Within r²SCAN, C₈H₃₆N₄O₁₆P₄ (P1̄, #2) is found to have a band gap E_g neglecting spin-orbit coupling (r2SCAN) of 6.25 eV.
Within r²SCAN, BaLaON (Pmc2₁, #26) is found to have a band gap E_g neglecting spin-orbit coupling (r2SCAN) of 1.12 eV.